First-principles data

Compound  Symmetry  Theory  Calculated onset above band gap [eV]  Onset of direct absorption at 10 per μm [eV]  Direct absorption at 589 nm [per μm]  Efficiency of an ideal solar cell 0.5 μm thick by direct absorption [%]
K3CePu2S6  C2/m  r2SCAN+rVV10 shifted to the HSE06 gap  0.41  3.86  0.00  6.9